r2SCAN meta-GGA run on ordered Sc0.6Al0.4N in No. 12 finished: formation energy = -1.79 eV per atom
PET-OMat-S (machine-learned potential) run on 2H-TaTe2 (remark: doubtful: it includes the strain energy of another functional's geometry) finished: formation energy = -0.34 eV per atom
HSE06 hybrid DFT run on Sc4PdAg3 in P4/mmm finished: formation energy = -0.48 eV per atom
r²SCAN+U+rVV10 run on MnCuBr3 in No. 11 finished: formation energy = -0.86 eV per atom
r2SCAN meta-GGA run on NiSr3As2O9 in No. 164 finished: formation energy = -2.19 eV per atom
HSE06 hybrid DFT run on AgBi3S5 in C2/m finished: formation energy = -0.33 eV per atom; vs lab value: formation enthalpy -323.4 kJ/mol (298 K, EMF)
SevenNet-l3i5 (machine-learned potential) run on RhZnTe in No. 216 finished: formation energy = -0.40 eV per atom
r2SCAN meta-GGA run on In2Au2Ba7 in No. 65 finished: formation energy = -0.45 eV per atom